Simulation summary

formula, space group, case, theory, linear specific heat coefficient γ [mJ/(mol K²)]
CoCu3Ti3Al, C222, -, PBEsol+DMFT, 35.888
Hf2V2N3, I4/mmm, -, PBEsol+DMFT, 15.211
TaRh, P4/mmm, -, PBEsol+DMFT, 3.578
RuCo8, I4/mmm, -, PBEsol+DMFT, 96.93
Ta3MoAsP3, Amm2, -, PBEsol+DMFT, 9.520
Y2TiIrSi2, P-4m2, -, PBEsol+DMFT, 22.620
IrB, -, "(100) film, about 8 Å thick, with Rh for the outermost Ir", PBEsol+DMFT, 3.008
TiGe(001) surface, Cmcm, slab thickness = 5.5 Å, PBEsol+DMFT, 2.994
Ir3Rh, I4/mmm, -, PBEsol+DMFT, 9.712
CaNiPN, P4/nmm, -, PBEsol+DMFT, 2.952
TiCo4Ga, F-43m, -, PBEsol+DMFT, 31.614
RhPd5, P4/mmm, "(110) surface, 5.8 Å film", PBEsol+DMFT, 40.278
NiFe2Se4, -, "(001) thin film, approximately 10 Å thick, with S on the outermost Se sites", PBEsol+DMFT, 39.228
La2PtNiZn4, Amm2, using the La2PtAuZn4 cell parameters, PBEsol+DMFT, 11.744
V2Mn2FeAl, Cmcm, using the Nb2Mn2FeAl cell parameters, PBEsol+DMFT, 83.10
RuPdAlGa, Pmmm, -, PBEsol+DMFT, 3.020